Calculated properties

Task: estimate the r2SCAN meta-GGA result for Al3GaPd4La2 [#115].
Answer: minimum palladium–aluminum bond distance d_min 2.50 angstrom, minimum palladium–gallium bond distance d_min 2.57 angstrom and minimum lanthanum–gallium bond distance d_min 3.34 angstrom

Task: estimate the r2SCAN meta-GGA result for Nb2Ti3Si4 [#14].
Answer: nearest-neighbour Si–Si distance 2.36 angstrom, minimum titanium–silicon bond distance d_min 2.46 angstrom and minimum niobium–silicon bond distance d_min 2.66 angstrom

Task: estimate the r2SCAN meta-GGA result for TaCuAu4 [P4/mmm].
Answer: minimum copper–gold bond distance d_min 2.67 angstrom and minimum tantalum–gold bond distance d_min 2.85 angstrom

Task: estimate the r2SCAN meta-GGA result for IrMgNaH4 [#11].
Answer: minimum iridium–hydrogen bond distance d_min 1.64 angstrom, minimum magnesium–hydrogen bond distance d_min 2.06 angstrom and minimum sodium–hydrogen bond distance d_min 2.27 angstrom

Task: estimate the r2SCAN meta-GGA result for Bi-2223 (Cu3Bi2Ca2Sr2O10).
Answer: minimum copper–oxygen bond distance d_min 1.87 angstrom, minimum bismuth–oxygen bond distance d_min 2.03 angstrom, minimum calcium–oxygen bond distance d_min 2.44 angstrom and minimum strontium–oxygen bond distance d_min 2.60 angstrom

Q: What does r2SCAN meta-GGA give for SrNa10Si12 [#217]?
A: The nearest-neighbour Si–Si distance is 2.50 angstrom, the minimum strontium–silicon bond distance d_min is 2.96 angstrom and the minimum sodium–silicon bond distance d_min is 3.08 angstrom.

Task: estimate the r2SCAN meta-GGA result for Pd2W [#139].
Answer: minimum tungsten–palladium bond distance d_min 2.74 angstrom

Q: What does r2SCAN meta-GGA give for Ca3Nd2PuN6 [C2/m]?
A: The minimum plutonium–nitrogen bond distance d_min is 2.11 angstrom, the minimum calcium–nitrogen bond distance d_min is 2.49 angstrom and the minimum neodymium–nitrogen bond distance d_min is 2.49 angstrom.

Q: What does r2SCAN+rVV10 give for Ag2SrSbCl8 [#10]?
A: The minimum antimony–chlorine bond distance d_min is 2.56 angstrom, the minimum silver–chlorine bond distance d_min is 2.65 angstrom and the minimum strontium–chlorine bond distance d_min is 2.78 angstrom.

Task: estimate the r2SCAN+U result for VRbOF3 [#55].
Answer: minimum vanadium–oxygen bond distance d_min 1.60 angstrom, minimum vanadium–fluorine bond distance d_min 1.89 angstrom and minimum rubidium–fluorine bond distance d_min 2.86 angstrom

Task: estimate the r2SCAN meta-GGA result for Cu2Ni4Si7 [#12].
Answer: minimum nickel–silicon bond distance d_min 2.25 angstrom and minimum copper–silicon bond distance d_min 2.38 angstrom

Q: What does r2SCAN meta-GGA give for C14 Mg2Tb?
A: The nearest-neighbour Mg–Mg distance is 2.95 angstrom and the minimum terbium–magnesium bond distance d_min is 3.53 angstrom.

Task: estimate the r2SCAN meta-GGA result for Bi2AlTi4 [#140].
Answer: nearest-neighbour Al–Al distance 2.52 angstrom, minimum titanium–aluminum bond distance d_min 2.70 angstrom and minimum titanium–bismuth bond distance d_min 2.91 angstrom

Task: estimate the r2SCAN+U result for Ni3NbP4O16 [#6].
Answer: minimum phosphorus–oxygen bond distance d_min 1.46 angstrom, minimum niobium–oxygen bond distance d_min 1.89 angstrom and minimum nickel–oxygen bond distance d_min 1.93 angstrom

Task: estimate the r2SCAN+rVV10 result for Te2Se [#164].
Answer: nearest-neighbour Te–Te distance 3.05 angstrom and minimum tellurium–selenium bond distance d_min 3.06 angstrom

Q: What does r2SCAN+rVV10 give for BiAgTl2Cl6 [#14]?
A: The minimum silver–chlorine bond distance d_min is 2.69 angstrom, the minimum bismuth–chlorine bond distance d_min is 2.71 angstrom and the minimum thallium–chlorine bond distance d_min is 3.18 angstrom.